Computed values

DFT-HSE06 predicts that a substitutional In impurity at the Hf site in a-Al25Hf12.5O62.5 (mean over sites) (remark: this method failed its lab check; a learned potential made the glass) has a U_eff = E(q+1) + E(q−1) − 2E(q) at q = -2 of -1.07 eV. DFT-r2SCAN gives Cs2SnTe5 (I4/mcm) a shear modulus μ of 8 GPa and a Young's modulus E of 21 GPa.